formula & symmetry & system & theory & result \\
\hline
FrCaH$_3$ & Pm$\bar{3}$m, no. 221 & T/K = 300 & r²SCAN & third- to second-order force ratio F$_3$/F$_2$ in percent at classical thermal displacements 21; percent 4-phonon contribution to τ⁻¹ of heat-carrying phonons 8; coherence contribution to lattice thermal conductivity in percent 4 \\
AgInI$_4$ & I$\bar{4}$, no. 82 & species: I & r²SCAN+rVV10 & mean energy to give off all its I as a solid 0.72 eV per I atom; relative mass loss Δm/m$_0$ for full I removal 69.5 % \\